Simulation summary

formula; space group; method; adsorption energy of H by HSE06+D4 [eV]
(100)-oriented Cd₂Cr₃IrS₈ surface; P4₃32; the study of adsorption in HSE06+D4 (starting from r²SCAN's structures); -0.39